Simulation summary

compound  space group  method  result
In4C2Ge  R3m, No. 160  rev-vdW-DF2  conventional cell volume (hexagonal axes) 437.4 Å³; number of atoms in the cell 21
SnSi7C8  P3m1, No. 156  DFT (PBE)  conventional cell volume 179.0 Å³; number of formula units Z 1
AgCd2AlS4  Cm  hybrid DFT (HSE06)  conventional cell volume (16 atoms) 376.3 Å³
Ti4InSnN2  P-6m2, No. 187  DFT (r2SCAN)  conventional cell volume (8 atoms) 114.4 Å³